Simulation summary

compound	symmetry	functional	resistivity–mean free path product along the worst axis [×10⁻¹⁶ Ω m²]
tetragonal Hf2Ga	I4/mcm	r2SCAN	15.5